Calculated properties

GePb3C3Sn (space group Pm) | RPBE | theoretical band gap: 0.00 eV
ThTaN3 (space group Pm-3m) | DFT-HSE06 | theoretical band gap: 0.88 eV